DFT results

formula	symmetry	functional	result
Zn2VO(PO4)2	I4cm	r2SCAN+U	net moment per formula unit 0.00 μB
trigonal CrCoSi	P3m1	PBEsol	total spin moment 1.00 μB per formula unit
monoclinic KAsH₂	Cm	r2SCAN	magnetic moment 0.00 μB/formula unit
orthorhombic Fe₃N	C222₁	r2SCAN	total spin moment 0.00 μB per formula unit
Sr2As	I4/mmm	r2SCAN	M_tot 0.00 μB per formula unit
La5CuCd4	P4/mmm	r2SCAN	net magnetic moment 0.59 μB/formula unit
K2FeGeTe4	C2	r2SCAN	net moment 4.0 μB/formula unit
MnPd2Cu	Fm-3m	PBEsol	magnetic moment per formula unit 4.48 μB
SrHf2O5	Cmmm	r2SCAN	net moment 0.00 μB/formula unit
trigonal CsCr(SeO₄)₂	P3̄	r2SCAN	net moment 0.00 μB/formula unit
rhombohedral Li₂₄Hf₁₂AsN₂₃	R3	r2SCAN	net moment 0.00 μB/formula unit
tetragonal ScPaHf₂₃Si₇O₆₄	P4̄2m	r2SCAN	total magnetic moment 0.00 μB per formula unit